Simulation summary

| Crystal | Space group | Theory | Result |
|---|---|---|---|
| CaCrMnP2 | I-4m2 | DFT (r2SCAN) | energy above the convex hull 29 meV per atom; cohesive energy (E_coh) 3.97 eV atom⁻¹; N(EF) 0.22 per eV per atom; unenhanced Sommerfeld coefficient γ 2.55 mJ/(mol K²); mass density 3.94 g/cm^3 |
| orthorhombic CaPd5As2 | Immm, #71 | DFT (r2SCAN) | energy above the convex hull 33 meV per atom; cohesive energy (E_coh) 4.15 eV atom⁻¹; N(EF) 0.64 per eV per atom; unenhanced Sommerfeld coefficient γ 12.08 mJ/(mol K²); mass density 8.57 g/cm^3 |
| cubic Cu6TiGeS8 | F-43m, #216 | DFT (r2SCAN) | energy above the convex hull 24 meV per atom; cohesive energy (E_coh) 4.05 eV atom⁻¹; N(EF) 0.90 per eV per atom; unenhanced Sommerfeld coefficient γ 34.1 mJ/(mol K²); mass density 4.33 g/cm^3 |
| tetragonal BaCu6P2 | P4/mmm, #123 | DFT (r2SCAN) | energy above the convex hull 2 meV per atom; cohesive energy (E_coh) 3.95 eV atom⁻¹; N(EF) 0.29 per eV per atom; unenhanced Sommerfeld coefficient γ 6.12 mJ/(mol K²); mass density 6.69 g/cm^3 |
| tetragonal NbVRh2 | P4/mmm, #123 | DFT (r2SCAN) | energy above the convex hull 11 meV per atom; cohesive energy (E_coh) 5.95 eV atom⁻¹; N(EF) 0.56 per eV per atom; unenhanced Sommerfeld coefficient γ 5.24 mJ/(mol K²); mass density 9.94 g/cm^3 |
| cubic Ba4ScNb3O12 | Im-3m, #229 | DFT (r2SCAN) | energy above the convex hull 12 meV per atom; cohesive energy (E_coh) 6.54 eV atom⁻¹; N(EF) 0.27 per eV per atom; unenhanced Sommerfeld coefficient γ 12.6 mJ/(mol K²); mass density 6.37 g/cm^3 |
| orthorhombic CaLaRh2In4 | Amm2, #38 | DFT (r2SCAN) | energy above the convex hull 0.0 meV per atom; cohesive energy (E_coh) 4.02 eV atom⁻¹; N(EF) 0.40 per eV per atom; unenhanced Sommerfeld coefficient γ 7.60 mJ/(mol K²); mass density 7.72 g/cm^3 |
| cubic Sr2Ca6Au | Fm-3m, #225 | DFT (r2SCAN) | energy above the convex hull 23 meV per atom; cohesive energy (E_coh) 2.37 eV atom⁻¹; N(EF) 0.86 per eV per atom; unenhanced Sommerfeld coefficient γ 18.18 mJ/(mol K²); mass density 2.64 g/cm^3; formation enthalpy with spin-orbit coupling -0.208 eV atom⁻¹ |
| monoclinic Mg8Pd2Bi | C2/m, #12 | DFT (r2SCAN) | energy above the convex hull 42 meV per atom; cohesive energy (E_coh) 2.54 eV atom⁻¹; N(EF) 0.37 per eV per atom; unenhanced Sommerfeld coefficient γ 9.7 mJ/(mol K²); mass density 4.43 g/cm^3; formation enthalpy with spin-orbit coupling -0.333 eV atom⁻¹ |
| RuRhZnGe | F-43m | DFT (r2SCAN) | energy above the convex hull 16 meV per atom; cohesive energy (E_coh) 4.66 eV atom⁻¹; N(EF) 0.28 per eV per atom; unenhanced Sommerfeld coefficient γ 2.68 mJ/(mol K²); mass density 10.66 g/cm^3 |
| monoclinic La5Co2 | C2/c, #15 | DFT (r2SCAN) | energy above the convex hull 29 meV per atom; cohesive energy (E_coh) 4.18 eV atom⁻¹; N(EF) 0.80 per eV per atom; unenhanced Sommerfeld coefficient γ 13.30 mJ/(mol K²); mass density 6.74 g/cm^3 |
| tetragonal La2ZnGa | P4/mmm, #123 | DFT (r2SCAN) | energy above the convex hull 41 meV per atom; cohesive energy (E_coh) 3.52 eV atom⁻¹; N(EF) 0.97 per eV per atom; unenhanced Sommerfeld coefficient γ 9.12 mJ/(mol K²); mass density 6.41 g/cm^3 |
| tetragonal CaTaGe | P4/nmm, #129 | DFT (r2SCAN) | energy above the convex hull 72 meV per atom; cohesive energy (E_coh) 5.12 eV atom⁻¹; N(EF) 0.48 per eV per atom; unenhanced Sommerfeld coefficient γ 3.39 mJ/(mol K²); mass density 7.40 g/cm^3; formation enthalpy with spin-orbit coupling -0.484 eV atom⁻¹ |
| orthorhombic FeBr2F2 | Cmmm, #65 | r2SCAN+U+rVV10 | energy above the convex hull 140 meV per atom; N(EF) 0.12 per eV per atom; unenhanced Sommerfeld coefficient γ 1.35 mJ/(mol K²); mass density 4.22 g/cm^3 |
| tetragonal Ba4Cu | I4/m, #87 | DFT (r2SCAN) | energy above the convex hull 61 meV per atom; cohesive energy (E_coh) 2.36 eV atom⁻¹; N(EF) 0.90 per eV per atom; unenhanced Sommerfeld coefficient γ 10.60 mJ/(mol K²); mass density 4.12 g/cm^3 |
| Mg3TiAu12 | P4/mmm | DFT (r2SCAN) | energy above the convex hull 70 meV per atom; cohesive energy (E_coh) 3.51 eV atom⁻¹; N(EF) 0.45 per eV per atom; unenhanced Sommerfeld coefficient γ 17.0 mJ/(mol K²); mass density 14.86 g/cm^3; formation enthalpy with spin-orbit coupling -0.344 eV atom⁻¹ |
| tetragonal BaAlGeF | P4/nmm, #129 | DFT (r2SCAN) | energy above the convex hull 0.0 meV per atom; cohesive energy (E_coh) 4.50 eV atom⁻¹; N(EF) 0.12 per eV per atom; unenhanced Sommerfeld coefficient γ 1.08 mJ/(mol K²); mass density 4.81 g/cm^3 |
| tetragonal RuIr6Ga | P4/mmm, #123 | DFT (r2SCAN) | energy above the convex hull 32 meV per atom; cohesive energy (E_coh) 6.60 eV atom⁻¹; N(EF) 0.56 per eV per atom; unenhanced Sommerfeld coefficient γ 10.56 mJ/(mol K²); mass density 19.48 g/cm^3; formation enthalpy with spin-orbit coupling -0.108 eV atom⁻¹ |
| triclinic NiSi4P4 | P1, #1 | DFT (r2SCAN) | energy above the convex hull 83 meV per atom; cohesive energy (E_coh) 4.28 eV atom⁻¹; N(EF) 0.07 per eV per atom; unenhanced Sommerfeld coefficient γ 1.53 mJ/(mol K²); mass density 3.22 g/cm^3 |
| La2Ni4PtGe3 | P-4m2 | DFT (r2SCAN) | energy above the convex hull 60 meV per atom; cohesive energy (E_coh) 5.04 eV atom⁻¹; N(EF) 0.71 per eV per atom; unenhanced Sommerfeld coefficient γ 16.7 mJ/(mol K²); mass density 8.94 g/cm^3; formation enthalpy with spin-orbit coupling -0.656 eV atom⁻¹ |
| tetragonal Rb2WMoN4 | I-4, #82 | DFT (r2SCAN) | energy above the convex hull 65 meV per atom; cohesive energy (E_coh) 4.84 eV atom⁻¹; N(EF) 0.38 per eV per atom; unenhanced Sommerfeld coefficient γ 7.20 mJ/(mol K²); mass density 5.42 g/cm^3; formation enthalpy with spin-orbit coupling -0.551 eV atom⁻¹ |
| triclinic Sc3ZrMn8 | P1, #1 | DFT (r2SCAN) | energy above the convex hull 24 meV per atom; cohesive energy (E_coh) 3.76 eV atom⁻¹; N(EF) 0.81 per eV per atom; unenhanced Sommerfeld coefficient γ 22.9 mJ/(mol K²); mass density 5.52 g/cm^3 |
| Ni2PuO6 | Pnnm | r2SCAN+U | energy above the convex hull 216 meV per atom; N(EF) 0.30 per eV per atom; unenhanced Sommerfeld coefficient γ 6.30 mJ/(mol K²); mass density 7.47 g/cm^3; density of states at the Fermi level with spin-orbit coupling 0.32 per eV per atom |
| monoclinic Zr2Ni2Ge | C2/c, #15 | DFT (r2SCAN) | energy above the convex hull 89 meV per atom; cohesive energy (E_coh) 5.52 eV atom⁻¹; N(EF) 0.84 per eV per atom; unenhanced Sommerfeld coefficient γ 9.95 mJ/(mol K²); mass density 7.83 g/cm^3 |